Computed values

Within PBEsol+DMFT, Y3Ni3Zn2N2 (space group R-3m) is found to have a Sommerfeld coefficient of 12.27 mJ/(mol K²).
Within PBEsol+DMFT, tetragonal YCu2O4 (space group I4_1/a) (+1.5% isotropic strain within the (001) plane) is found to have a Sommerfeld coefficient of 18.543 mJ/(mol K²).
tetragonal HfTiSi (space group I4/mmm) was studied in PBEsol+DMFT, where its Sommerfeld coefficient equals 8.247 mJ/(mol K²).
Within PBEsol+DMFT, cubic Fe2AlGe (space group Fm-3m) is found to have a Sommerfeld coefficient of 13.812 mJ/(mol K²).